Calculated properties

Calculations on Ba2Rh2Zn [Immm] with r2SCAN yield an avg. Bader vol. (Ba) of 26.6 Å^3, an avg. Bader vol. (Rh) of 25.7 Å^3 and an avg. Bader vol. (Zn) of 18.7 Å^3.

Calculations on ZrSnO3 [R-3] (at 600 K) with r2SCAN+rVV10 yield a phonon thermal conductivity of 5.1 W m-1 K-1, a k_L (no isotope scattering) of 5.1 W m-1 K-1, a phonon thermal conductivity κ_ph in grains of size 100 nm of 3.1 W m-1 K-1, a lattice thermal diffusivity of 2.2 mm²/s, an isochoric heat capacity Cv of 2.27 MJ/(m³ K) and a specific-heat-weighted anharmonic phonon linewidth in percent of frequency of 4.9.

With PBEsol+DMFT at 600 K, we obtain for gammas-lithium iron orthosilicate a spectral weight on magnetic ions normalised to the total at the poorer edge of the DMFT energy gap, assigned 0 if there is no gap or a broad band sets it of 0.00 %.

With r2SCAN+rVV10, we obtain for amorphous Si71P18Ge11 oxide (remark: a learned potential made the glass) a mean Born charge of Ge of 3.33 e, a mean Born charge of O of -1.57 e, a mean Born charge of P of 3.42 e and a mean Born charge of Si of 3.25 e.

With HSE06, we obtain for the (001) surface plane of Pb3SI3Br [P21/m] (outermost layer I, subsurface Br, from the bulk band edges) a valence band maximum below the vacuum level of 6.24 eV.

With WC+SOC, we obtain for Co2ZrSi2 [I4/mmm] an average DOS within approximately ±0.4 eV of the Fermi level of 0.583 states/eV per atom.

Calculations on F incorporated on the S sublattice in ZnGaAsS [R3m] (in the growth that favours it most) with r2SCAN with HSE06 band edges yield a defect formation enthalpy with the Fermi energy at midgap of 1.38 eV.

Calculations on DyNi4Au [F-43m] with r2SCAN yield a shear modulus of elasticity of 72.5 GPa, a Young's modulus of 189 GPa, a Poisson's coefficient ν of 0.31, a calculated density of 12 g/cc, a B of 163 GPa and an A^U of 0.05.